First-principles data

PtNb2Se6 (#12) (under an applied pressure of 3 GPa) was studied in r2SCAN+D3(BJ), where its longest distance from Nb to its first shell of neighbours equals 2.717 Å and its change in volume equals -6.052 %.